Computed values

When Sc3Ga2Al3P8 (Cmm2) ((001) plane strained biaxially by -1.6%) is calculated with DFT-LDA (remark: doubtful), the mh* (harmonic average over directions) is 1.129 m₀.
We ran r2SCAN meta-GGA on Cd4Hg2SeSTe4 (C222) and found that its mh* (harmonic average over directions) is 0.108 m₀, its GH is 14.64 GPa, its E_Hill is 39.61 GPa, its formation energy referenced to the I-4m2 phases of Cd2HgSTe2 and Cd2HgSeTe2 is -0.231 meV/atom, its Poisson's ratio (Voigt–Reuss–Hill average) is 0.353 and its vL (polycrystal) is 3.204 km/s.
When Li2PdBr6 (R-3) is calculated with r²SCAN+D3(BJ), the mh* (harmonic average over directions) is 1.062 m₀, the GH is 10.42 GPa, the E_Hill is 26.31 GPa, the elastic stiffness c11 is 45.74 GPa and the elastic stiffness c12 is 11.83 GPa.
We ran mBJ on BeInAlSe4 (I-4) and found that its mh* (harmonic average over directions) is 0.599 m₀.
When K2NiF4-type calcium orthogermanate (I4/mmm) is calculated with r2SCAN meta-GGA, the mh* (harmonic average over directions) is 1.284 m₀ and the median of the optical transition energies is 9.858 eV.
When MgAg2SiS4 (I-4) is calculated with DFT-LDA, the mh* (harmonic average over directions) is 1.075 m₀.
We ran mBJ on GaAl3N3P (Amm2) and found that its mh* (harmonic average over directions) is 0.385 m₀.
When C9H9NO2 (P-1) ((001) plane strained biaxially by -2.4%) is calculated with r²SCAN+D3(BJ) (remark: doubtful), the mh* (harmonic average over directions) is 6.781 m₀.
We ran GGA-PBEsol on BaMgSbH (P4/nmm) and found that its mh* (harmonic average over directions) is 0.353 m₀.
When Cs2HgSe2 (C2/m) is calculated with r²SCAN+D4, the mh* (harmonic average over directions) is 1.027 m₀.
When Pb2Cd2S3Se (R3m) (keeping the Pb2Zn2S3Se lattice) is calculated with r2SCAN meta-GGA, the mh* (harmonic average over directions) is 0.430 m₀.
When C8H4Cl2N2 (C2/c) (pressure: 2 GPa) is calculated with r²SCAN+D3(BJ), the mh* (harmonic average over directions) is 1.490 m₀.
We ran GGA-PBEsol on Na2InYI6 (R3) (remark: doubtful) and found that its mh* (harmonic average over directions) is 2.659 m₀.
When La2Ba2S3OCl2 (Pm) is calculated with HSE06 hybrid DFT (remark: doubtful), the mh* (harmonic average over directions) is 3.057 m₀.
We ran DFT-LDA on Al2SeS (P2/m) (remark: doubtful) and found that its mh* (harmonic average over directions) is 0.736 m₀.